NbTiMoS6 in P3m1, -1% biaxial strain in the (0001) plane | r²SCAN+D3(BJ) (remark: doubtful: the average over energy may be far from the value at the Fermi level itself, and can even change the other way) | electronic DOS in a window of about ±0.2 eV centered on the Fermi energy 0.410 states/eV per atom
Cs2PaSeI5 in I4mm | r²SCAN+rVV10 | mean net atomic charge of Cs from Bader analysis 0.84 e | mean net atomic charge of Pa from Bader analysis 2.11 e | mean net atomic charge of Se from Bader analysis -0.88 e | mean net atomic charge of I from Bader analysis -0.58 e
ThCe2Rb3Te6 in C2/m, no. 12 | r²SCAN+rVV10 | size of the spin moment per cerium atom with spin-orbit interaction included 1.18 μ_B
Zn6HfSc2 in P6/mmm, no. 191 | MACE-MPA-0 (machine-learned potential) | minimum optical phonon frequency ω_min at the Γ point (imaginary modes negative) 88.29 cm-1
orthorhombic NiSi (001) surface in Pnma, no. 62, Si termination above Ni | r2SCAN | direction-averaged surface stress (tensile positive) 0.3 N/m
CoSnF6·6H2O in P-1, no. 2 | r²SCAN+U+rVV10 | E_above_hull 0.0 meV per atom | ρ 2.47 g/cm3 | ΔEf with SOC -1.569 eV atom⁻¹
Cu2NiMnO4 in C2/c | r2SCAN | cell volume per atom 10.6 Å³/atom
Cs2TlCrBr6 in Fm-3m | r²SCAN+U+rVV10 | shortest Cr–Br distance 2.52 Å | shortest Tl–Br distance 3.07 Å | shortest Cs–Br distance 3.96 Å
double perovskite ScBa2SbO6 | N12 | cell volume per atom 13.6 Å³/atom
Ru2W9Ta3Ti in I4mm, no. 107 | r²SCAN, with independent particles | film extinction coefficient at 248 nm 2.99 | film RI at 248 nm 3.09
Mn8MoHf3 in P1, no. 1 | r2SCAN | magnetization 0.033 T | spin polarization P at the Fermi energy 21 %
Ga6CuPd in C2/m, no. 12 | r2SCAN | Pd 4d PDOS per atom integrated over occupied states 9.2 | occupied Pd 4d band center relative to the Fermi level -4.10 eV | Cu 3d PDOS per atom integrated over occupied states 9.7 | occupied Cu 3d band center relative to the Fermi level -3.73 eV | Ga 4s PDOS per atom integrated over occupied states 1.1 | occupied Ga 4s band center relative to the Fermi level -6.35 eV
In2Au2Mg2Ca in R-3m, no. 166 | r2SCAN | shear modulus μ 25.6 GPa | elastic modulus (E) 66.2 GPa | Poisson's ratio σ 0.29 | ρ 7.44 g/cm3 | bulk modulus under hydrostatic loading 42.6 GPa | AU 1.2
Sc4CCl5 in C2/m, no. 12 | r2SCAN | absorption cross section per unit volume of a small sphere in water from 400 to 700 nm 21 μm²/μm³ | absorption cross section per unit volume of a small sphere in water from 700 to 1350 nm 11 μm²/μm³
ZnAl2Te2Se2 in P1, at 300 K | r²SCAN+rVV10 | a-axis phonon thermal conductivity κph 6.7 W/(m K) | lattice thermal conductivity along the b axis 7.3 W/(m K) | κL,c 8.3 W/(m K)
Hf4VN4 in I4/m | r²SCAN+SOC | V orbital moment for magnetization along the c axis -0.028 μ_B
Nb3HfCN3 in Pm-3m, no. 221 | r²SCAN+rVV10 (remark: doubtful: it includes the strain energy of another functional's geometry) | E_form -1.33 eV atom⁻¹
Ni3WMo2P3 in Amm2, no. 38 | BEEF-vdW | theoretical energy gap 0.00 eV
C7H8S in P21, no. 4, +1.2% (010) biaxial strain | r²SCAN+D4 | me* 1.41 mₑ
GaLa4SiN in Cmcm, no. 63 | r2SCAN | real part of the dielectric function at 633 nm 3.0 | imaginary part of the dielectric function at 633 nm 14
CaLiSi2 in Pnma, no. 62 | r2SCAN | shear modulus μ 39 GPa | elastic modulus (E) 92 GPa
ReBa2KN4 in P21, no. 4 | r2SCAN | hole effective mass at 3° from the c axis 3.2 mₑ | hole effective mass along [010] 6.0 mₑ | valence-band hole effective mass at an angle of 3° to the reciprocal axis a* 9.3 mₑ
BiSr3O6 in P21/c, no. 14 | r2SCAN | C46 -0.9 GPa
SrCaS2 in R-3m | r²SCAN and r²SCAN+rVV10 | high-frequency relative permittivity 4.46 | ε_ion 5.96 | refractive index 2.11 | optical anisotropy Δn 0.001 | R (below Eg) 0.128 | αe 12.8 Å³ per formula unit
FeYBC in P4/nmm, no. 129 | r2SCAN | unscreened Drude ħω_p 3.43 eV | lowest bare plasma energy over all polarisations 3.25 eV | lowest plasmon energy ħω_pl 18.34 eV | αs (opaque sample) 51 % | visible light transmittance of a 10 nm film 30 % | width of the hyperbolic frequency range 0.00 eV
TiCr2La2BaO9 (110) surface in Cmmm, no. 65, BaO termination above CrO2, from the bulk band edges | r²SCAN+U | conduction band minimum below the vacuum level 0.49 eV
ThCdRb2S4 in P2/m, no. 10 | r²SCAN+rVV10 | mean net atomic charge of Rb from Bader analysis 0.80 e | mean net atomic charge of Cd from Bader analysis 1.01 e | mean net atomic charge of Th from Bader analysis 2.38 e | mean net atomic charge of S from Bader analysis -1.25 e
Heusler Co2FeGe in Fm-3m, no. 225, uniaxially strained by +2.4% along [110], zero transverse strain | HSE06 | electronic DOS in a window of about ±0.2 eV centered on the Fermi energy 0.121 states/eV per atom | spin polarisation of the electronic states near the Fermi level 97.35 % | largest local spin magnetic moment μ_spin 3.319 μ_B | strain energy 6.871 meV per atom | uniaxial stress (tension positive) 7.664 GPa
PdCoAgO4 in Imma, no. 74 | r²SCAN+U | Ag-projected mean phonon frequency 111 cm-1 | Co-projected mean phonon frequency 338 cm-1 | Pd-projected mean phonon frequency 254 cm-1 | O-projected mean phonon frequency 494 cm-1
ZnLaCsTe3 in Cmcm, no. 63 | r²SCAN+rVV10 | Cs-projected mean phonon frequency 54 cm-1 | La-projected mean phonon frequency 102 cm-1 | Zn-projected mean phonon frequency 119 cm-1 | Te-projected mean phonon frequency 94 cm-1
In3PO4 in P63, no. 173, Cd on the In site (Cd_In), growth conditions giving the lowest defect formation energy | r²SCAN with HSE06 band edges (remark: further charges may be stable) | formation energy (charge 0, Fermi level at VBM) 0.93 eV | formation energy (charge -1, Fermi level at VBM) 1.11 eV
InNiRh2B in P4/mmm, no. 123 | PBEsol | minimum optical phonon frequency ω_min at the Γ point (imaginary modes negative) 109.6 cm-1